Calculated properties

crystal, space group, method, result
CaMnOSe, Pnma, r²SCAN, conduction-band density-of-states effective mass 0.50 m_e; effective density of states at the conduction band edge at 300 K 8.8e+18 cm⁻³; energy separation to the next conduction band of the same spin 0.04 eV; hole mass 3.4 m_e; hole DOS effective mass 6.0 m_e; hole effective density of states (Nv) at 300 K 3.6e+20 cm⁻³
K3TlPa2Se6, C2/m, r2SCAN+rVV10, conduction-band density-of-states effective mass 9.4 m_e; effective density of states at the conduction band edge at 300 K 7.3e+20 cm⁻³; energy separation to the next conduction band of the same spin 0.06 eV; hole DOS effective mass 19 m_e; hole effective density of states (Nv) at 300 K 2.2e+21 cm⁻³; energy offset ΔE to the next same-spin valence band 0.06 eV
Cu2MgSiSe2S2, Fmm2, r²SCAN, conduction-band density-of-states effective mass 0.24 m_e; effective density of states at the conduction band edge at 300 K 2.9e+18 cm⁻³; spacing of the two lowest CBs 0.44 eV; hole mass 1.0 m_e; hole DOS effective mass 1.7 m_e; hole effective density of states (Nv) at 300 K 5.8e+19 cm⁻³
CeFe2GeO6, C2/m, r2SCAN+U, conduction-band density-of-states effective mass 32 m_e; effective density of states at the conduction band edge at 300 K 4.5e+21 cm⁻³; energy separation to the next conduction band of the same spin 0.01 eV; hole mass 6.6 m_e; hole DOS effective mass 9.0 m_e; hole effective density of states (Nv) at 300 K 6.8e+20 cm⁻³
C12H16ClN3O2S, P-1, r2SCAN+rVV10, conduction-band density-of-states effective mass 4.7 m_e; effective density of states at the conduction band edge at 300 K 2.6e+20 cm⁻³; spacing of the two lowest CBs 0.08 eV; hole mass 2.9 m_e; hole DOS effective mass 3.4 m_e; hole effective density of states (Nv) at 300 K 1.6e+20 cm⁻³
C8H13Cl2N5O4Zn, P-1, r2SCAN+rVV10, conduction-band density-of-states effective mass 10 m_e; effective density of states at the conduction band edge at 300 K 8e+20 cm⁻³; spacing of the two lowest CBs 0.06 eV; hole mass 9.8 m_e; hole DOS effective mass 8.2 m_e; hole effective density of states (Nv) at 300 K 5.9e+20 cm⁻³
Tl2MnGeTe4, I-42m, r2SCAN+rVV10, conduction-band density-of-states effective mass 0.54 m_e; effective density of states at the conduction band edge at 300 K 1e+19 cm⁻³; energy separation to the next conduction band of the same spin 0.61 eV; hole mass 0.55 m_e; hole DOS effective mass 0.77 m_e; hole effective density of states (Nv) at 300 K 1.7e+19 cm⁻³
SnF4 (tin(IV) fluoride), Cmmm, r2SCAN+rVV10, conduction-band density-of-states effective mass 0.53 m_e; effective density of states at the conduction band edge at 300 K 9.8e+18 cm⁻³; spacing of the two lowest CBs 4.28 eV; hole mass 4.0 m_e; hole DOS effective mass 13 m_e; hole effective density of states (Nv) at 300 K 1.1e+21 cm⁻³
C8H7Br2NO, P21/c, r2SCAN+rVV10, conduction-band density-of-states effective mass 12 m_e; effective density of states at the conduction band edge at 300 K 1.1e+21 cm⁻³; spacing of the two lowest CBs 0.00 eV; hole mass 2.5 m_e; hole DOS effective mass 2.8 m_e; hole effective density of states (Nv) at 300 K 1.2e+20 cm⁻³
C4H6N7NaO2, P21/c, r2SCAN+rVV10, conduction-band density-of-states effective mass 6.5 m_e; effective density of states at the conduction band edge at 300 K 4.1e+20 cm⁻³; spacing of the two lowest CBs 0.00 eV; hole mass 5.8 m_e; hole DOS effective mass 11 m_e; hole effective density of states (Nv) at 300 K 9.7e+20 cm⁻³
Na3Np3HfS8, R-3m, r²SCAN, conduction-band density-of-states effective mass 0.32 m_e; effective density of states at the conduction band edge at 300 K 4.5e+18 cm⁻³; energy separation to the next conduction band of the same spin 0.26 eV; separation between E_c↑ and E_c↓ 0.44 eV; hole mass 1.2 m_e; hole DOS effective mass 2.7 m_e
NaLi2CrF6, R3, r2SCAN+U, conduction-band density-of-states effective mass 20 m_e; effective density of states at the conduction band edge at 300 K 2.3e+21 cm⁻³; energy separation to the next conduction band of the same spin 0.02 eV; separation between E_c↑ and E_c↓ 0.85 eV; hole mass 22 m_e; hole DOS effective mass 25 m_e
KAg2Cl3, Cmcm, r2SCAN+rVV10, conduction-band density-of-states effective mass 0.40 m_e; effective density of states at the conduction band edge at 300 K 6.4e+18 cm⁻³; spacing of the two lowest CBs 1.60 eV; hole mass 1.1 m_e; hole DOS effective mass 4.2 m_e; hole effective density of states (Nv) at 300 K 2.2e+20 cm⁻³
Na2Ni2CoO6, C2/m, r2SCAN+U, conduction-band density-of-states effective mass 7.9 m_e; effective density of states at the conduction band edge at 300 K 5.6e+20 cm⁻³; energy separation to the next conduction band of the same spin 0.22 eV; hole mass 2.6 m_e; hole DOS effective mass 5.9 m_e; hole effective density of states (Nv) at 300 K 3.6e+20 cm⁻³
CrV4S8, P63/mmc, r²SCAN, conduction-band density-of-states effective mass 4.8 m_e; effective density of states at the conduction band edge at 300 K 2.6e+20 cm⁻³; energy separation to the next conduction band of the same spin 0.00 eV; hole mass 3.6 m_e; hole DOS effective mass 3.5 m_e; hole effective density of states (Nv) at 300 K 1.6e+20 cm⁻³
K2NaBO3, C2, r²SCAN, conduction-band density-of-states effective mass 0.55 m_e; effective density of states at the conduction band edge at 300 K 1e+19 cm⁻³; spacing of the two lowest CBs 2.39 eV; hole mass 22 m_e; hole DOS effective mass 24 m_e; hole effective density of states (Nv) at 300 K 2.9e+21 cm⁻³
Cs3Cd2PaO6, P-3m1, r²SCAN, conduction-band density-of-states effective mass 1.0 m_e; effective density of states at the conduction band edge at 300 K 2.7e+19 cm⁻³; spacing of the two lowest CBs 1.36 eV; hole mass 1.8 m_e; hole DOS effective mass 3.1 m_e; hole effective density of states (Nv) at 300 K 1.4e+20 cm⁻³
Sc3SeI4Cl3, P3m1, r2SCAN+rVV10, conduction-band density-of-states effective mass 6.1 m_e; effective density of states at the conduction band edge at 300 K 3.8e+20 cm⁻³; spacing of the two lowest CBs 0.00 eV; hole mass 1.4 m_e; hole DOS effective mass 2.8 m_e; hole effective density of states (Nv) at 300 K 1.2e+20 cm⁻³
Ag3Cl2F, Cmc21, r²SCAN, conduction-band density-of-states effective mass 0.33 m_e; effective density of states at the conduction band edge at 300 K 4.7e+18 cm⁻³; spacing of the two lowest CBs 3.24 eV; hole mass 1.5 m_e; hole DOS effective mass 2.3 m_e; hole effective density of states (Nv) at 300 K 8.7e+19 cm⁻³
Gd4Si3S12, P21/c, r²SCAN, conduction-band density-of-states effective mass 14 m_e; effective density of states at the conduction band edge at 300 K 1.4e+21 cm⁻³; energy separation to the next conduction band of the same spin 0.00 eV; separation between E_c↑ and E_c↓ 0.05 eV; hole mass 3.2 m_e; hole DOS effective mass 2.8 m_e
K3InCl4, Cmmm, r2SCAN+rVV10, conduction-band density-of-states effective mass 1.2 m_e; effective density of states at the conduction band edge at 300 K 3.4e+19 cm⁻³; spacing of the two lowest CBs 0.59 eV; hole mass 6.9 m_e; hole DOS effective mass 13 m_e; hole effective density of states (Nv) at 300 K 1.1e+21 cm⁻³
Y2H4Se, R-3m, r²SCAN, conduction-band density-of-states effective mass 1.9 m_e; effective density of states at the conduction band edge at 300 K 6.8e+19 cm⁻³; spacing of the two lowest CBs 0.96 eV; hole mass 0.17 m_e; hole DOS effective mass 0.27 m_e; hole effective density of states (Nv) at 300 K 3.4e+18 cm⁻³
CsAlSnF6, Cm, r²SCAN, conduction-band density-of-states effective mass 0.97 m_e; effective density of states at the conduction band edge at 300 K 2.4e+19 cm⁻³; spacing of the two lowest CBs 1.73 eV; hole mass 2.4 m_e; hole DOS effective mass 6.7 m_e; hole effective density of states (Nv) at 300 K 4.4e+20 cm⁻³
TlIn5S8, Cm, r²SCAN, conduction-band density-of-states effective mass 0.84 m_e; effective density of states at the conduction band edge at 300 K 1.9e+19 cm⁻³; spacing of the two lowest CBs 0.54 eV; hole mass 1.7 m_e; hole DOS effective mass 3.9 m_e; hole effective density of states (Nv) at 300 K 1.9e+20 cm⁻³
Ce6MnSi2S14, P3, r²SCAN, conduction-band density-of-states effective mass 5.8 m_e; effective density of states at the conduction band edge at 300 K 3.5e+20 cm⁻³; energy separation to the next conduction band of the same spin 0.00 eV; separation between E_c↑ and E_c↓ 0.26 eV; hole DOS effective mass 24 m_e; hole effective density of states (Nv) at 300 K 3e+21 cm⁻³
CeAcTaN4, Cmcm, r²SCAN, conduction-band density-of-states effective mass 4.0 m_e; effective density of states at the conduction band edge at 300 K 2e+20 cm⁻³; spacing of the two lowest CBs 0.03 eV; hole mass 0.43 m_e; hole DOS effective mass 1.1 m_e; hole effective density of states (Nv) at 300 K 3.1e+19 cm⁻³
Hg3HfO2F6, R-3m, r2SCAN+rVV10, conduction-band density-of-states effective mass 0.38 m_e; effective density of states at the conduction band edge at 300 K 5.9e+18 cm⁻³; spacing of the two lowest CBs 4.27 eV; hole mass 2.5 m_e; hole DOS effective mass 6.5 m_e; hole effective density of states (Nv) at 300 K 4.2e+20 cm⁻³
FeTaMoO6, P42nm, r2SCAN+U, conduction-band density-of-states effective mass 6.1 m_e; effective density of states at the conduction band edge at 300 K 3.8e+20 cm⁻³; energy separation to the next conduction band of the same spin 0.00 eV; hole mass 9.8 m_e; hole DOS effective mass 21 m_e; hole effective density of states (Nv) at 300 K 2.3e+21 cm⁻³
SbF3, Pnma, r2SCAN+rVV10, conduction-band density-of-states effective mass 6.3 m_e; effective density of states at the conduction band edge at 300 K 4e+20 cm⁻³; spacing of the two lowest CBs 0.00 eV; hole mass 6.4 m_e; hole DOS effective mass 21 m_e; hole effective density of states (Nv) at 300 K 2.4e+21 cm⁻³
K3Y3SnS8, R-3m, r2SCAN+rVV10, conduction-band density-of-states effective mass 0.45 m_e; effective density of states at the conduction band edge at 300 K 7.7e+18 cm⁻³; spacing of the two lowest CBs 1.92 eV; hole mass 1.0 m_e; hole DOS effective mass 2.0 m_e; hole effective density of states (Nv) at 300 K 7.3e+19 cm⁻³
ordered Hg0.5Cd0.5S, Pnma, r2SCAN+rVV10, conduction-band density-of-states effective mass 0.095 m_e; effective density of states at the conduction band edge at 300 K 7.3e+17 cm⁻³; spacing of the two lowest CBs 1.16 eV; hole mass 0.68 m_e; hole DOS effective mass 1.4 m_e; hole effective density of states (Nv) at 300 K 4.3e+19 cm⁻³
CrV(PO4)2, P1, r2SCAN+U, conduction-band density-of-states effective mass 8.0 m_e; effective density of states at the conduction band edge at 300 K 5.6e+20 cm⁻³; energy separation to the next conduction band of the same spin 0.05 eV; separation between E_c↑ and E_c↓ 0.09 eV; hole mass 26 m_e; hole DOS effective mass 10 m_e